Simulation summary

Compound	Space group	Method	Remark	Result
Pd5Ge (palladium germanide)	No. 67	GGA-PBEsol	-	unit cell volume (24 atoms) 347.4 Å³
SrPd5Ge2 (strontium palladium germanide)	No. 71	r²SCAN	-	unit cell volume 286.2 Å³; number of formula units Z 2; volume per atom 17.89 Å³
Ru-Co-Cu-Ni compound Ru6Co6CuNi3	No. 42	GGA-PBEsol	-	unit cell volume (64 atoms) 745.5 Å³
SrFe2O6	P-31m	AM05	not the ground state	unit cell volume 111.2 Å³; number of formula units Z 1; volume per atom 12.35 Å³